[r2SCAN] Co3Si2P4 [P2_1/c, No. 14]: volume of the unit cell (18 atoms) = 232.0 Å³
[r2SCAN] Zr3Ga [I-4, No. 82]: volume of the unit cell = 685.4 Å³, number of atoms in the cell = 32
[r2SCAN] Li3VO4 [Cmcm]: volume of the unit cell (32 atoms) = 347.8 Å³, volume per atom = 10.87 Å³
[r2SCAN] CaMnF6 [Fm-3m, No. 225]: volume of the unit cell = 532.7 Å³, number of atoms in the cell = 32